DFT results

With DFT (r2SCAN), we obtain for RbBaTaNb$_{4}$O$_{9}$ in P4mm a net moment of 0.00 μB/formula unit.

Calculations on Fe$_{7}$Ir in I4/mmm with DFT (r2SCAN) yield a net moment of 19.47 μB/formula unit.

Calculations on Bi2NiCoO6 in P21/c with r²SCAN+U yield a net moment of 1.3 μB/formula unit.

Calculations on Ba$_{5}$Pu$_{2}$O$_{12}$ in P$\bar{1}$ with DFT (r2SCAN) yield a net moment of 0.00 μB/formula unit.

With DFT (r2SCAN), we obtain for FePt$_{5}$ in P$\bar{6}$2m a net moment of 5.39 μB/formula unit.

Calculations on monoclinic BiMnO$_{3}$ in C2/c with BLYP (remark: in its own antiferromagnetic order) yield a net moment of 0.00 μB/formula unit.

Calculations on CsCdTl$_{3}$ in P4/nmm with DFT (r2SCAN) yield a net moment of 0.00 μB/formula unit.

Calculations on BiScO$_{3}$ in R$\bar{3}$ with DFT (r2SCAN) yield a net moment of 0.00 μB/formula unit.

With DFT (r2SCAN), we obtain for CsVO$_{3}$ in Pbcm a net moment of 0.00 μB/formula unit.

Calculations on BaMnFeP2 in I-4m2 with rev-vdW-DF2 (remark: doubtful) yield a net moment of 1.07 μB/formula unit.

Calculations on Sr$_{3}$BiN in Pm$\bar{3}$m with DFT (r2SCAN) yield a net moment of 0.00 μB/formula unit.

With r²SCAN+rVV10, we obtain for SrPbBr$_{4}$ in P2$_{1}$ a net moment of 0.00 μB/formula unit.

Calculations on BTe in C2/m with DFT (r2SCAN) yield a net moment of 0.00 μB/formula unit.

Calculations on NpAlGa in P3m1 with DFT-PBEsol (remark: another spin order may be lower) yield a net moment of 3.53 μB/formula unit.

With vdW-DF2, we obtain for Cs$_{2}$MnCl$_{6}$ in Fm$\bar{3}$m (remark: other calculations of this phase find no net moment) a net moment of 3.00 μB/formula unit.

Calculations on L21 Co$_{2}$MnSi with AM05 yield a net moment of 4.99 μB/formula unit.

Calculations on LiOsO3 in R-3 with DFT (r2SCAN) yield a net moment of 0.00 μB/formula unit.

Calculations on Ca$_{5}$Ru$_{2}$N$_{6}$ in C2/c with DFT (r2SCAN) yield a net moment of 0.00 μB/formula unit.

With DFT (r2SCAN), we obtain for tetragonal LiNH$_{2}$ a net moment of 0.00 μB/formula unit.

With PBE+U, we obtain for BiSbV2O8 in Imm2 a net moment of 0.00 μB/formula unit.

Calculations on MgV$_{2}$O$_{4}$(OH)$_{2}$ in Pnma with DFT (r2SCAN) (remark: the magnetic order is undecided) yield a net moment of 0.00 μB/formula unit.

With DFT (r2SCAN), we obtain for CaYNi$_{4}$ in Immm (remark: the magnetic order is undecided) a net moment of 0.00 μB/formula unit.

Calculations on LiCa$_{5}$BiS$_{2}$F$_{10}$ in I4mm with r²SCAN+rVV10 yield a net moment of 0.00 μB/formula unit.

Calculations on VHf$_{3}$S$_{4}$Te$_{4}$ in P3m1 with mBEEF (remark: another spin order may be lower) yield a net moment of 1.26 μB/formula unit.

Calculations on YMnSn$_{2}$ in Pbam with DFT (r2SCAN) yield a net moment of 3.8 μB/formula unit.

Calculations on MoPt$_{6}$Cu in P4/mmm with DFT (r2SCAN) yield a net moment of 0.00 μB/formula unit.

Calculations on Fe$_{3}$Co$_{4}$ in R3 with DFT (r2SCAN) yield a net moment of 15.3 μB/formula unit.

Calculations on Cr$_{4}$AlB$_{4}$ in Immm with DFT (r2SCAN) yield a net moment of 0.00 μB/formula unit.

With DFT (r2SCAN), we obtain for VNi$_{3}$Pt$_{6}$ in P2$_{1}$/m a net moment of 2.6 μB/formula unit.

With r²SCAN+rVV10, we obtain for GdI$_{3}$ in R$\bar{3}$ a net moment of 0.00 μB/formula unit.

Calculations on SnOsS in P2$_{1}$/c with r²SCAN+rVV10 yield a net moment of 0.00 μB/formula unit.

Calculations on KPSZn2 in I4mm, No. 107 with DFT (r2SCAN) yield a net moment of 0.00 μB/formula unit.